Computed values

With r2SCAN, we obtain for monoclinic BrHgLaO₂ (space group P2₁/m, #11) a conduction-band density-of-states effective mass of 0.61 m₀, an effective density of states in the conduction band at 300 K of 1.2e+19 per cm³, a splitting between the lowest and second-lowest conduction bands of 0.93 eV, a valence-band hole effective mass of 2.6 m₀, a m*_DOS,h of 4.0 m₀ and a 300 K effective density of valence-band states NV of 2e+20 per cm³. With r²SCAN with spin–orbit coupling, we obtain for YMgCuP2 (space group P3m1) (remark: The undoped crystal's own electrons and holes change the coefficient by 10 μV/K or more up to 10¹⁹ per cm³ at 600 K and up to 10¹⁹ at 900 K, and the second set's often at heavier doping and lower temperature too. Those values hang on the gap, and on giving electrons and holes the same relaxation time. r2SCAN usually makes a gap too narrow. HSE06 gives these bands a gap of 0.77 eV) an intrinsic σ/τ at 300 K of 0.0017 ×10¹⁸ per Ω m s, an intrinsic σ/τ at 600 K of 0.20 ×10¹⁸ per Ω m s and an intrinsic σ/τ at 900 K of 1.2 ×10¹⁸ per Ω m s. With HSE06, we obtain for monoclinic ordered Mg₂.₅Zn₀.₅Sb₂ (space group Pm, #6) a calculated band gap Eg of 0.32 eV. With r2SCAN, we obtain for tetragonal ordered In₀.₂Ga₀.₄Al₀.₄ (space group P4/mbm, #127) a Ga quadrupolar coupling magnitude of 20.7 MHz, a position of the highest-frequency peak in the gallium NQR spectrum of 10.4 MHz, a Vzz(Al) of 0.57 ×10²¹ V/m², an aluminum electric field gradient (EFG) asymmetry parameter of 0.20, an Al quadrupolar coupling magnitude of 2.03 MHz and a position of the highest-frequency peak in the aluminum NQR spectrum of 0.605 MHz. With MACE-MPA-0 (machine-learned potential), we obtain for tetragonal Al₃CoNiRu (space group P4mm, #99) an average volume per atom of 12.5 Å³ per atom. Calculations on KRuBi2O6 (space group R3) (-2.4% biaxial strain in the (0001) plane) with PBEsol yield a cell length a of 5.628 Å, a unit-cell edge length c of 16.13 Å, a density of 7.365 g/cm^3, a mean NN distance of 2.069 Å, a minimum distance from Bi to its nearest neighbors of 2.190 Å and a largest Bi–ligand distance in the first coordination shell of 2.491 Å. With PET-MAD-S 1.6 (machine-learned potential), we obtain for cubic F₆K₂MgZn (space group Fm3̄m, #225) a min. optical phonon freq. at Γ (imag. as negative) of 90.99 cm-1. With r²SCAN+rVV10, we obtain for orthorhombic Ba₃OSb₂ (space group Pbam, #55) (remark: without LO-TO splitting) a maximum zone-center phonon frequency (no LO-TO splitting) of 312 cm-1. With r2SCAN, we obtain for CsBaCuF6 (space group C2/m) a ΔE_hull of 49 meV/atom, an E_coh of 4.16 eV per atom and a density of 4.39 g/cm^3. With r²SCAN, of the electrons alone, at long wavelengths, we obtain for cubic O₃SnSr (space group Pm3̄m, #221) an optical birefringence of 0.000 and an index of refraction of 1.966. With LDA, we obtain for monoclinic C₂Ni₃Pd₃ (space group C2, #5) (remark: doubtful: it includes the strain energy of another functional's geometry) a ΔHf of 0.14 eV per atom. Calculations on GdSn3 (space group Pm-3m) with r2SCAN yield an imaginary dielectric function ε2 (interband only) at 3 eV of 13 and an imaginary dielectric function ε2 (interband only) at 5 eV of 7.3.